Calculated properties

## Ca5Al2As6 (No. 55)
G₀W₀@r2SCAN (with r2SCAN's spin-orbit coupling added) results
calculated least direct gap by G0W0 with spin-orbit coupling: 1.21 eV
calculated excess of the least direct gap over the band gap by G0W0 with spin-orbit coupling: 0.00 eV

## ordered Mg0.75Hg0.25Te (No. 215)
G₀W₀@r2SCAN (with r2SCAN's spin-orbit coupling added) results
calculated least direct gap by G0W0 with spin-orbit coupling: 2.20 eV
calculated excess of the least direct gap over the band gap by G0W0 with spin-orbit coupling: 0.00 eV

## AgCdAlTe3 (No. 9)
G₀W₀@r2SCAN (with r2SCAN's spin-orbit coupling added) results
calculated least direct gap by G0W0 with spin-orbit coupling: 1.76 eV
calculated excess of the least direct gap over the band gap by G0W0 with spin-orbit coupling: 0.00 eV

## Sr4Bi2O (No. 107)
G₀W₀@r2SCAN (with r2SCAN's spin-orbit coupling added) results
calculated least direct gap by G0W0 with spin-orbit coupling: 1.51 eV
calculated excess of the least direct gap over the band gap by G0W0 with spin-orbit coupling: 0.07 eV

## NaSrSb (P-62m)
G₀W₀@r2SCAN (with r2SCAN's spin-orbit coupling added) results
calculated least direct gap by G0W0 with spin-orbit coupling: 1.87 eV
calculated excess of the least direct gap over the band gap by G0W0 with spin-orbit coupling: 0.00 eV

## anti-K2NiF4-type Ba4As2O
G₀W₀@r2SCAN (with r2SCAN's spin-orbit coupling added) results
calculated least direct gap by G0W0 with spin-orbit coupling: 1.54 eV
calculated excess of the least direct gap over the band gap by G0W0 with spin-orbit coupling: 0.00 eV